First-principles data

Formula	Theory	Remark	Result
Fm3̄m LaS(100)/I4̄2d MgSiAs₂(001)	r²SCAN+rVV10	this method failed a lab check: work of separation	work of separation W_sep 1.31 J/m2
F4̄3m AlAs(110)/Cmc2₁ BaMgF₄(010)	r²SCAN+rVV10	-	work of separation W_sep 0.92 J/m2; minimum distance across the interface d_min 1.89 Å; interface dipole potential 1.77 eV
Pnma GeSe(100)/Pnnm InS(010)	r²SCAN+rVV10	-	work of separation W_sep 0.536 J/m2; minimum distance across the interface d_min 2.38 Å; interface dipole potential -2.53 eV
Pnma LaYO₃(001)/Fm3̄m HfO₂(110)	r²SCAN+rVV10	-	work of separation W_sep 2.64 J/m2; minimum distance across the interface d_min 2.04 Å; interface dipole potential -1.36 eV
P4/mmm NbRu(110) on Fd-3m YNi2(111)	r²SCAN+rVV10	-	work of separation W_sep 3.62 J/m2; minimum distance across the interface d_min 2.36 Å; work function difference (NbRu minus YNi₂) 0.82 eV
Cc Cu2SiSe3(010) on F-43m AlP(110)	r²SCAN+rVV10	-	work of separation W_sep 1.76 J/m2; minimum distance across the interface d_min 2.22 Å; interface dipole potential 0.309 eV
I4/mcm CsN3(112) on I4/mmm PbF4(001)	r²SCAN+rVV10	-	work of separation W_sep 0.50 J/m2; minimum distance across the interface d_min 2.88 Å; interface dipole potential -3.53 eV
Fm3̄m BaO(100)/I2₁3 Hg₃S₂Cl₂(100)	r²SCAN+rVV10	-	work of separation W_sep 0.98 J/m2; minimum distance across the interface d_min 2.06 Å; interface dipole potential -2.69 eV
P6₃/mmc Li₃P(101̄0)/I4̄2m Ag₂ZnSnS₄(110)	r²SCAN+rVV10	-	work of separation W_sep 0.698 J/m2; minimum distance across the interface d_min 2.33 Å; interface dipole potential -2.12 eV
I4₁/amd BaCu₂O₂(001)/Cmcm Sr₂Ta₂O₇(010)	r²SCAN+rVV10	-	work of separation W_sep 0.979 J/m2; minimum distance across the interface d_min 1.91 Å; interface dipole potential -0.168 eV
C222₁ Y₃TaO₇(100)/F4̄3m ScNiSb(110)	r²SCAN+rVV10	-	work of separation W_sep 1.31 J/m2; minimum distance across the interface d_min 1.94 Å; interface dipole potential -2.16 eV
Fm3̄m YB₁₂(110)/Fm3̄m MgS(100), fit 2	r²SCAN+rVV10	this method failed a lab check: work of separation	work of separation W_sep 1.05 J/m2
I4₁/amd YVO₄(100)/R3̄m Sb₂Te₃(0001)	r²SCAN+rVV10	-	work of separation W_sep 0.30 J/m2; minimum distance across the interface d_min 3.11 Å; interface dipole potential 0.11 eV
P4₂/mnm TiO₂(100)/C2/m Zn₂V₂O₇(111)	r²SCAN+rVV10	-	work of separation W_sep 1.22 J/m2; minimum distance across the interface d_min 1.96 Å; interface dipole potential 0.44 eV
Fm3̄m AgCl(100)/Pnma Sb₂S₃(100)	r²SCAN+rVV10	-	work of separation W_sep 0.42 J/m2; minimum distance across the interface d_min 2.61 Å; interface dipole potential 0.68 eV
Mo(110) on TiO2-ended BaTiO3(001) (cubic perovskite structure)	r²SCAN+rVV10	this method failed a lab check: a work of adhesion's change between two substrates	work of separation W_sep 2.36 J/m2; work of adhesion Wad (at most 2γ_metal) 2.36 J/m2; Young–Dupré contact angle 108 degrees
Cu(111) on Ca-ended CaTiO₃(010)	r²SCAN+rVV10	this method failed a lab check: a work of adhesion's change between two substrates	work of separation W_sep 0.90 J/m2; work of adhesion Wad (at most 2γ_metal) 0.90 J/m2; Young–Dupré contact angle 121 degrees
Fm-3m Au(110) on P-3m1 CaMg2Bi2(0001)	r²SCAN+rVV10	this method failed a lab check: work of separation	work of separation W_sep 1.99 J/m2
Fm3̄m Ag(111)/I4/mmm Sr₄As₂O(101), fit 3	r²SCAN+rVV10	this method failed a lab check: work of separation	work of separation W_sep 1.09 J/m2
NiAl(110) on CaTiO₃(001)	r²SCAN+rVV10	this method failed a lab check: a work of adhesion's change between two substrates	work of separation W_sep 1.32 J/m2; work of adhesion Wad (at most 2γ_metal) 1.32 J/m2; Young–Dupré contact angle 110 degrees
P6₃/mmc Co(101̄1)/Pmc2₁ AlGaN₂(010) [wurtzite (10-10)]	r²SCAN+rVV10	this method failed a lab check: work of separation	work of separation W_sep 2.59 J/m2
Im3̄m Fe(100)/Cmcm Sr₃Sn₂O₇(100)	r²SCAN+rVV10	this method failed a lab check: work of separation	work of separation W_sep 1.09 J/m2
F4̄3m NiMnSb(111)/P6₃/mmc Ho(0001)	r²SCAN+rVV10	-	work of separation W_sep 3.06 J/m2; minimum distance across the interface d_min 2.81 Å; work function difference (NiMnSb minus Ho) 0.45 eV
C2/m CuAl(001)/Fm3̄m YSe(100)	r²SCAN+rVV10	-	work of separation W_sep 1.71 J/m2; minimum distance across the interface d_min 2.52 Å; work function difference (CuAl minus YSe) 1.69 eV